DFT results

Y5Cu4Al (space group P4/mmm)
functional: r2SCAN
remark: metallic, and in good metals electrons carry most of the heat
B/G: 1.96
longitudinal speed of sound: 4.64 km s⁻¹
transverse speed of sound: 2.56 km s⁻¹
Debye velocity: 2.85 km s⁻¹
Debye temperature (Θ_D): 306 K
theoretical minimum κ_L: 0.70 W/(m K)